Calculated properties

Formula & Symmetry & Method & Cell volume [Å³] & Number of formula units Z \\
\hline
CdHgCl4 & P-4m2, #115 & PET-OMat-S+D3(BJ) (machine-learned potential) & 157.7 & 1 \\